DFT results

Compound; Symmetry; Method; Result; experiment
NiTi₄(PO₄)₆; R3̄, rhombohedral; r2SCAN+U shifted to the HSE06 gap; "refractive index at 589 nm (E ⊥ c) 1.89; n (E ∥ c, λ = 589 nm) 1.87"; -
BaInAlF₆; P3m1, trigonal; r2SCAN shifted to the HSE06 gap; "refractive index at 589 nm (E ⊥ c) 1.74; n (E ∥ c, λ = 589 nm) 1.71"; -
sodium hydrogen selenate; P2₁/c, monoclinic; r2SCAN shifted to the HSE06 gap; "principal index of refraction at λ = 589 nm with vibration direction 8° from c 1.61; RI at 589 nm (along b) 1.61; refractive index n for 589 nm light polarised nearly normal to the b–c plane 1.63"; -
Tl2VBr5Cl; I4mm; r2SCAN+U+rVV10 shifted to the HSE06 gap; "refractive index at 589 nm (E ⊥ c) 2.82; n (E ∥ c, λ = 589 nm) 3.00"; -
Nd₄Zr₃TiO₁₄; R3̄m, rhombohedral; r2SCAN shifted to the HSE06 gap; "refractive index at 589 nm (E ⊥ c) 2.09; n (E ∥ c, λ = 589 nm) 2.11"; -
Rb₃Mg₂NpSe₆; C2/m, monoclinic; r2SCAN+rVV10 shifted to the HSE06 gap; "refractive index at 589 nm nearly normal to the ab plane 2.50; n (λ = 589 nm, E at 4° to a) 2.83; RI at 589 nm (along b) 3.17"; -
Cu2BeSnTe4; I-4; r2SCAN+rVV10 shifted to the HSE06 gap; "refractive index at 589 nm (E ⊥ c) 2.97; n (E ∥ c, λ = 589 nm) 2.88"; -
CsHoSiS₄; P2₁2₁2₁, orthorhombic; r2SCAN+rVV10 shifted to the HSE06 gap; "refractive index na at 589 nm 2.25; RI at 589 nm (along b) 2.21; n (E ∥ c, λ = 589 nm) 2.18"; -
TlSr2AtO6; R3; r2SCAN shifted to the HSE06 gap; "refractive index at 589 nm (E ⊥ c) 2.76; n (E ∥ c, λ = 589 nm) 2.70"; -
ZrSi₂O₆; C2/c, monoclinic; r2SCAN shifted to the HSE06 gap; "principal index of refraction at λ = 589 nm with vibration direction 3° from c 1.68; RI at 589 nm (along b) 1.72; refractive index n for 589 nm light polarised nearly normal to the b–c plane 1.74"; -
Cu₃NbTe₂S₂; Cmm2, orthorhombic; r2SCAN shifted to the HSE06 gap; "refractive index na at 589 nm 3.54; RI at 589 nm (along b) 3.15; n (E ∥ c, λ = 589 nm) 3.20"; -
AuInI₄; I4̄, tetragonal; r2SCAN shifted to the HSE06 gap + spin-orbit coupling; "refractive index at 589 nm (E ⊥ c) 2.55; n (E ∥ c, λ = 589 nm) 2.58"; -
C₁₃H₁₅ClO; P1̄, triclinic; r2SCAN+rVV10 shifted to the HSE06 gap; "real part of the refractive index at 589 nm with the electric field 23° off the b axis 1.56; n (λ = 589 nm, E at 33° to a) 1.79; principal index of refraction at λ = 589 nm with vibration direction 59° from c 2.20"; -
CsPbSeF; R3̄m, rhombohedral; r2SCAN shifted to the HSE06 gap + spin-orbit coupling; "refractive index at 589 nm (E ⊥ c) 2.77; n (E ∥ c, λ = 589 nm) 2.34"; -
CrPu(BO₃)₂; R3̄, rhombohedral; r2SCAN+U shifted to the HSE06 gap; "refractive index at 589 nm (E ⊥ c) 1.95; n (E ∥ c, λ = 589 nm) 1.90"; -
CaAtBr; C2/m, monoclinic; r2SCAN shifted to the HSE06 gap + spin-orbit coupling; "refractive index na at 589 nm 2.01; refractive index at 589 nm normal to the ab plane 2.03; RI at 589 nm (along b) 2.05"; -
KTl(HF₂)₂; I422, tetragonal; r2SCAN shifted to the HSE06 gap + spin-orbit coupling; "refractive index at 589 nm (E ⊥ c) 1.61; n (E ∥ c, λ = 589 nm) 1.60"; -
calcium oxyapatite (Ca₁₀O(PO₄)₆); -; r2SCAN shifted to the HSE06 gap; "refractive index at 589 nm (E ⊥ c) 1.68; n (E ∥ c, λ = 589 nm) 1.69"; Ca10O(PO4)6 (voelckerite (apatite group)): refractive index 1.633 (at 589 nm)
Ca₂MgP₂; Cmc2₁, orthorhombic; r2SCAN shifted to the HSE06 gap; "refractive index na at 589 nm 2.98; RI at 589 nm (along b) 2.97; n (E ∥ c, λ = 589 nm) 2.96"; -
Cs3Rb3Zn2O5; Cm; r2SCAN shifted to the HSE06 gap; "principal index of refraction at λ = 589 nm with vibration direction 33° from c 1.80; RI at 589 nm (along b) 1.87; n (λ = 589 nm, E at 38° to a) 1.88"; -
K4H3Br; P-3m1; r2SCAN+rVV10 shifted to the HSE06 gap; "refractive index at 589 nm (E ⊥ c) 1.65; n (E ∥ c, λ = 589 nm) 1.64"; -
K₂Cd(SeO₄)₂·2H₂O; P1̄, triclinic; r2SCAN shifted to the HSE06 gap; "real part of the refractive index at 589 nm with the electric field 16° off the b axis 1.63; principal index of refraction at λ = 589 nm with vibration direction 29° from c 1.64; n (λ = 589 nm, E at 30° to a) 1.65"; -
RbLiPbCl₄; P2₁/m, monoclinic; r2SCAN+rVV10 shifted to the HSE06 gap; "RI at 589 nm (along b) 1.84; refractive index n for 589 nm light polarised nearly normal to the b–c plane 1.88; principal index of refraction at λ = 589 nm with vibration direction 9° from c 1.91"; -
ErYMgS₄; Imma, orthorhombic; r2SCAN shifted to the HSE06 gap; "refractive index na at 589 nm 2.35; RI at 589 nm (along b) 2.34; n (E ∥ c, λ = 589 nm) 2.35"; -